Calculated properties

Cu2Al3 (P-3m1) by r2SCAN → average frequency weighted by the Cu partial VDOS 161 cm⁻¹, average frequency weighted by the Al partial VDOS 260 cm⁻¹
monoclinic Ba2As2O5 (P2_1/c, no. 14) by r2SCAN → average frequency weighted by the Ba partial VDOS 98 cm⁻¹, average frequency weighted by the As partial VDOS 230 cm⁻¹, average frequency weighted by the O partial VDOS 362 cm⁻¹
orthorhombic Al2O3 (Pbca, no. 61) by r2SCAN → average frequency weighted by the Al partial VDOS 430 cm⁻¹, average frequency weighted by the O partial VDOS 543 cm⁻¹
orthorhombic ScCuBaSe3 (Cmcm, no. 63) by r2SCAN → average frequency weighted by the Ba partial VDOS 82 cm⁻¹, average frequency weighted by the Cu partial VDOS 120 cm⁻¹, average frequency weighted by the Sc partial VDOS 179 cm⁻¹, average frequency weighted by the Se partial VDOS 140 cm⁻¹